First-principles data

Formula	Symmetry	System	Method	Remark	Result
Ni$_6$SnTe$_2$	I4mm	-	r²SCAN	-	bulk modulus K 120 GPa
TaFe4Ir	F-43m	-	r²SCAN	-	minimum Fe–Fe interatomic distance 2.39 Å; NN Fe–Ir separation 2.80 Å; NN Ta–Fe separation 2.81 Å
zinc-blende gallium(III) phosphide	F$\bar{4}$3m	hydrogen diffusing interstitially, +1 charge state	HSE	-	3D migration barrier 0.80 eV
LaKSeTe	R3m	-	GGA-PBEsol	-	softest optical mode frequency at q = 0 (negative if unstable) 88.96 cm⁻¹; mean clamped-ion dielectric constant 6.044; polarization-averaged long-wavelength refractive index 2.458; optical birefringence (extraordinary minus ordinary) -0.410
Ga4Al4TeSe7	P3m1	-	PET-MAD-S 1.6+D3(BJ) (machine-learned potential)	without LO-TO splitting	maximum zone-center phonon frequency (no LO-TO splitting) 441 cm⁻¹
tetragonal MoO$_2$(100) contact to orthorhombic LiB$_3$O$_5$(100)	-	-	r²SCAN+rVV10 with HSE06 band edges	this method failed a lab check: a barrier's change between two metals on one substrate	n-type barrier height 3.39 eV; p-type barrier height 5.03 eV
ReGe$_2$(102) slab	Pnma	-	r²SCAN	-	γ$_{surf}$ 1.20 J m⁻²
trigonal La$_2$O$_3$(0001) on a rhombohedral SnSb$_2$Te$_4$(0001) substrate	-	-	r²SCAN+rVV10	-	interfacial work of separation 0.29 J m⁻²; minimum interfacial distance 3.24 Å; interfacial dipole -0.02 eV